1. orthorhombic MnGdO3: r²SCAN0 cell volume (Z = 4) 229.8 Å³
2. intermetallic NbCo2Ni (R-3m): DFT (r2SCAN) unit-cell volume (hexagonal axes, Z = 9) 428.0 Å³
3. intermetallic CrCo4Al3 (P4/mmm): DFT (r2SCAN) volume of the unit cell (Z = 1) 91.14 Å³
4. intermetallic V3TiRh2 (P4mm): DFT (r2SCAN) conventional cell volume 82.82 Å³, number of formula units Z 1, volume per atom 13.80 Å³
5. SnGe3Te4 (R3m): r²SCAN+rVV10 volume of the unit cell (hexagonal axes) 691.4 Å³, number of formula units Z 3
6. manganese vanadium oxide Mn5V4O12 (C2/c): r²SCAN+U unit cell volume (Z = 4) 935.8 Å³, volume per atom 11.14 Å³
7. potassium barium tin sulfide K2BaSnS4 (I-42m): r²SCAN+rVV10 volume of the conventional unit cell (Z = 2) 498.6 Å³
8. nickel osmium oxide NiOs2O6 (P321): DFT (r2SCAN) unit cell volume (Z = 3) 274.3 Å³, volume per atom 10.16 Å³